Simulation summary

L12 Pt₃Sn (space group Pm3̄m) was studied in OFR2, where its electronic density of states near the Fermi level (within about 0.4 eV) equals 0.341 states/eV per atom.